First-principles data

| Formula | Space group | Functional | Fermi-level density of states [per eV per atom] |
|---|---|---|---|
| TaBa₃P₄ | #62 | r2SCAN+rVV10 | 0.12 |
| Zn₂HfSc₂ | #63 | r²SCAN | 0.92 |
| CaAu6Zn6 | P6/mmm | r²SCAN | 0.30 |
| Pt₂Er Laves phase | - | r²SCAN | 0.53 |
| CsCdAmTe3 | Cmcm | r2SCAN+rVV10 | 0.43 |
| CuSe | #216 | r²SCAN | 0.81 |
| AlGaAu | #129 | r²SCAN | 0.31 |
| YbAl2Si2 | P-3m1 | r²SCAN | 0.39 |
| MnTaZr₂ | #99 | r²SCAN | 1.02 |
| MgAg₂TeS₄ | #74 | r²SCAN | 0.057 |
| Ag₂MgSc | #123 | r²SCAN | 0.54 |
| AlAg₂Ca | #166 | r²SCAN | 0.39 |
| Cu3Au-type InPt₃ | - | r²SCAN | 0.78 |
| BaPdAgSb2 | P4/nmm | r2SCAN+rVV10 | 0.41 |
| YSc3Al8 | P3m1 | r²SCAN | 0.56 |
| BiSr₄P₂ | #122 | r2SCAN+rVV10 | 0.82 |
| Ca5AgAu4 | P4/mmm | r²SCAN | 0.70 |
| Ni21InB20 | Pm-3m | r²SCAN | 0.40 |
| Au₄AgY | #216 | r²SCAN | 0.49 |
| CuAg2Au | P4/nmm | r²SCAN | 0.27 |
| Au₇Cu₃Pd | #156 | r²SCAN | 0.31 |
| Rh₁₂Y₂As₇ | #147 | r²SCAN | 0.67 |
| PtMg₈ | #139 | r²SCAN | 0.32 |
| Tm5Ir4Ge10 | P4/mbm | r²SCAN | 0.33 |